First-principles data

- amorphous Zr60Hf25Al15 oxide: r2SCAN+rVV10 (remark: a learned potential made the glass; this method failed its lab check; its conductivities tend to be low) diffuson thermal conductivity (Allen-Feldman) at 300 K 0.957 W/mK, thermal diffusivity coefficient at 300 K 0.379 mm²/s
- La₆SbSi₂Te₃ [C2/m, #12]: r2SCAN+rVV10 plasma energy 2.55 eV, vF,rms 5.89 ×10⁵ m/s, product of resistivity and mean free path 46.1 ×10⁻¹⁶ Ω m², minimum plasma energy ħω_p 2.20 eV, ωp,max 2.84 eV, ρλ along the most favorable axis 38.8 ×10⁻¹⁶ Ω m²
- RhCu2 [P-3m1], Fe substituting for Rh, 1 in 9: DFT (r2SCAN) lattice parameter along the a axis 2.606 angstrom, cell parameter along the c axis 6.294 angstrom, mean distance between the dopant and its 12 nearest neighbours 2.601 angstrom, relative change in volume per atom -0.526 %
- KMo₂O₈Sc [P-3m1, #164]: DFT (r2SCAN) effective mass of holes in the a–b plane 2.8 m₀, hole effective mass along the c axis 7.6 m₀
- BaSrMgGa [F-43m]: DFT (r2SCAN) mean Bader charge on barium atoms 0.96 e, mean Bader charge on strontium atoms 1.22 e, mean Bader charge on magnesium atoms -0.57 e, mean Bader charge on gallium atoms -1.61 e
- CrV₃ [P4/mmm, #123]: SevenNet-l3i5 (machine-learned potential) ΔHf -0.1 eV/atom
- BiNbO4 [Pnna]: DFT (r2SCAN) per-axis rms displacement of Bi atoms from equilibrium at 0 K 0.032 angstrom, per-axis rms displacement of Nb atoms from equilibrium at 0 K 0.032 angstrom, per-axis rms displacement of O atoms from equilibrium at 0 K 0.061 angstrom
- LiF (100) grown on Sr₂TiO₄ (001): r2SCAN+rVV10 interface separation energy 0.694 J/m2, minimum distance across the interface d_min 1.93 angstrom, interfacial dipole energy 0.744 eV
- SnMgSe2 [P63mc]: BEEF-vdW ΔHf -0.8 eV/atom
- Mg₆PtZn₅ [P2/m, #10]: DFT (r2SCAN) width of the hyperbolic region 0.00 eV, mean ε2 over 800–2500 nm (interband only, no Drude term) 73
- AgF₇In₂ [R-3m, #166], -2.25% [0001] uniaxial strain, lateral dimensions fixed: DFT (r2SCAN) strain-induced change in total energy 3.907 meV per atom, stress along the uniaxial loading direction (positive for tension) -3.527 GPa
- rock salt MgSe(3 1 1) surface, terminated by a half layer of Se over Mg: DFT (r2SCAN) mean in-plane tensile surface stress 0.4 N/m